Calculated properties

Compound  Symmetry  Method  Total spin moment per formula unit [μB]
N2SeS2O2  P2_1, No. 4  r²SCAN+D4  0.00
Sr2PtIrO6  C2/m, No. 12  r²SCAN  0.00